We ran r2SCAN on PdIr4RhMn5 [I4mm] and found that its unit cell volume is 301.8 Å³ and its number of formula units Z is 2.
We ran SCAN on diamond cubic Si and found that its volume of the unit cell (8 atoms) is 159.8 Å³.
We ran r2SCAN+rVV10 on PdSeS [Cm] and found that its unit cell volume (Z = 2) is 116.3 Å³.
When BaSi6 [Im-3m] is calculated with r2SCAN, the volume of the unit cell is 306.7 Å³ and the number of formula units Z is 2.
We ran r2SCAN on Mn3Ti2Si [P63/mmc] and found that its cell volume is 150.6 Å³ and its number of atoms in the cell is 12.
We ran r2SCAN+U on WRhGdO6 [P-31c] and found that its unit cell volume is 229.5 Å³, its number of atoms in the cell is 18 and its volume per atom is 12.75 Å³.
When rocksalt AlSb is calculated with PBE, the cell volume (8 atoms) is 191.5 Å³.
We ran SevenNet-0 (machine-learned potential) on TbNaS2 [R-3m] and found that its unit-cell volume (hexagonal axes, 12 atoms) is 279.3 Å³ and its volume per atom is 23.28 Å³.
When Nb2CIn MAX phase is calculated with SevenNet-0 (machine-learned potential), the volume of the unit cell (8 atoms) is 129.3 Å³ and the volume per atom is 16.16 Å³.
We ran r2SCAN+rVV10 on Co2WTa3 [Fmm2] and found that its cell volume V is 355.6 Å³ and its number of atoms in the cell is 24.
When Pt2Si [I4/mmm] is calculated with HSEsol, the unit cell volume is 90.20 Å³ and the number of atoms in the cell is 6.
We ran rigid-ion Morse (force field) on SnGe2O6 [C222] and found that its unit cell volume is 345.7 Å³, its number of atoms in the cell is 18 and its volume per atom is 19.20 Å³.
We ran r2SCAN0 on SnHgTl2Te4 [I-42m] and found that its unit cell volume (Z = 2) is 534.4 Å³.
We ran SOGGA on Cr2WV [Fm-3m] and found that its cell volume (Z = 4) is 202.6 Å³.
When Hg2CdTe3 [F222] is calculated with PBEsol, the unit cell volume (24 atoms) is 639.7 Å³ and the volume per atom is 26.65 Å³.
When HgCd4S3Se2 [Imm2] is calculated with PET-OMat-S+D3(BJ) (machine-learned potential), the unit cell volume is 533.7 Å³ and the number of formula units Z is 2.
When Sr3BaTe2Se2 [R3m] is calculated with r2SCAN, the cell volume V (hexagonal axes) is 854.9 Å³, the number of formula units Z is 3 and the volume per atom is 35.62 Å³.
We ran MACE-MPA-0 (machine-learned potential) on ordered Sr0.75Ca0.25O [Pm-3m] and found that its unit cell volume (8 atoms) is 134.2 Å³ and its volume per atom is 16.78 Å³.
When ZrSiC2 [P63mc] is calculated with PBEsol, the cell volume (8 atoms) is 105.6 Å³.
When In2V3TiC2 [P3m1] is calculated with r2SCAN, the unit cell volume is 108.9 Å³ and the number of atoms in the cell is 8.
We ran r2SCAN+rVV10 on Ca3Sn5GeP6 [Cm] and found that its volume of the conventional unit cell is 710.9 Å³ and its number of atoms in the cell is 30.
When hemimorphite (Zn4Si2O7(OH)2·H2O) is calculated with r2SCAN+D4, the volume of the conventional unit cell (40 atoms) is 455.2 Å³ and the volume per atom is 11.38 Å³.
We ran WC on zincblende ZnS [F-43m] and found that its unit cell volume is 154.5 Å³ and its number of formula units Z is 4.
We ran PBEsol on tetragonal PbCsBr3 and found that its cell volume V (Z = 2) is 392.2 Å³.
We ran PET-OMAD-S (machine-learned potential) on Ti4SiC2 [Cmcm] and found that its unit cell volume (Z = 4) is 347.6 Å³ and its volume per atom is 12.41 Å³.
When ordered PbS0.25Se0.75 [P-6m2] is calculated with r2SCAN, the unit cell volume (8 atoms) is 281.1 Å³ and the volume per atom is 35.14 Å³.
We ran r2SCAN on AgTaO3 [R-3] and found that its cell volume V (hexagonal axes) is 407.9 Å³, its number of atoms in the cell is 30 and its volume per atom is 13.60 Å³.
We ran LDA on In3Ir2RuLa3 [P-62m] and found that its cell volume (9 atoms) is 196.7 Å³ and its volume per atom is 21.86 Å³.
When Sc2Ni [I4/mcm] is calculated with PBE, the unit cell volume (Z = 4) is 230.4 Å³ and the volume per atom is 19.20 Å³.
We ran r2SCAN on AuCs2I [Cmcm] and found that its unit cell volume is 797.6 Å³ and its number of formula units Z is 4.
We ran HSE06 on ordered Cd0.8Zn0.2Se [I-4] and found that its volume of the conventional unit cell (20 atoms) is 554.2 Å³.
When C7H6AgNO2 [Pna21] is calculated with r2SCAN+rVV10, the volume of the unit cell (Z = 4) is 670.5 Å³.